Computed values

Crystal & Functional & Electron barrier from the first layer into the second [eV] & Hole barrier from the first layer into the second [eV] & Calculated first layer's gap [eV] & Calculated second layer's gap [eV] \\
\hline
In$_{0.3125}$Al$_{0.25}$Ga$_{0.4375}$P/In$_{0.5}$Al$_{0.1875}$Ga$_{0.3125}$P, (001) orientation, at the in-plane lattice constant of GaAs & HSE06+SOC & 0.0844 & 0.0320 & 2.04 & 2.16 \\